Calculated properties

formula; symmetry; functional; field gradient Vzz (Mo) [×10²¹ V/m²]; field gradient's asymmetry (Mo); quadrupole coupling size (Mo) [MHz]; highest NQR line (Mo) [MHz]; field gradient Vzz (F) [×10²¹ V/m²]; field gradient's asymmetry (F)
MoF3; R-3c; r²SCAN+U; -1.11; 0.00; 0.589; 0.177; 11.3; 0.28